Simulation summary

Task: estimate the GGA-PBEsol result for TiTa in Cmmm.
Answer: volume of the unit cell 68.15 Å³ and number of formula units Z 2

Q: What does PET-OMat-S (machine-learned potential) give for LuSbPNF2 in Pm?
A: The volume of the unit cell is 220.6 Å³ and the number of atoms in the cell is 12.

Task: estimate the r2SCAN meta-GGA result for Fe3Al2B2 in Cmmm.
Answer: volume of the unit cell 140.0 Å³ and number of atoms in the cell 14

Task: estimate the r2SCAN meta-GGA result for CuPaO3 in C2/m.
Answer: volume of the unit cell (40 atoms) 692.4 Å³

Q: What does r2SCAN meta-GGA give for MgCd2Se3 in Cc?
A: The volume of the unit cell (24 atoms) is 670.6 Å³.

Task: estimate the r2SCAN meta-GGA result for Hg3CdO4 in P-43m.
Answer: volume of the unit cell 139.7 Å³ and number of formula units Z 1

Task: estimate the GGA-PBEsol result for Sr2AgBi in Fm-3m.
Answer: volume of the unit cell (Z = 4) 495.2 Å³

Task: estimate the PW91 result for InGaAlSb3 in Imm2.
Answer: volume of the unit cell 390.1 Å³, number of formula units Z 2 and volume per atom 32.51 Å³

Q: What does r2SCAN meta-GGA give for Mg4Hg2SeTe5 in Cm?
A: The volume of the unit cell (24 atoms) is 793.4 Å³.

Task: estimate the GGA-PBEsol result for SrIn5 in Cmmm.
Answer: volume of the unit cell (12 atoms) 320.1 Å³

Q: What does DFT-LDA give for TiVNi in I4mm?
A: The volume of the unit cell (6 atoms) is 75.59 Å³.

Q: What does r2SCAN meta-GGA give for Na4C4P3N in Pmm2?
A: The volume of the unit cell (12 atoms) is 241.3 Å³ and the volume per atom is 20.11 Å³.

Task: estimate the SevenNet-l3i5 (machine-learned potential) result for In3GaAl2Sb6 in C222.
Answer: volume of the unit cell 796.2 Å³ and number of atoms in the cell 24

Task: estimate the r2SCAN meta-GGA result for Fe2Co3Al in Cmmm.
Answer: volume of the unit cell 137.2 Å³ and number of atoms in the cell 12

Q: What does AM05 give for ordered BaHf0.5Ti0.5RhP2 in C222?
A: The volume of the unit cell is 412.9 Å³ and the number of atoms in the cell is 20.

Task: estimate the HISS result for CaY2AlO in P4/mmm.
Answer: volume of the unit cell 106.1 Å³, number of atoms in the cell 5 and volume per atom 21.21 Å³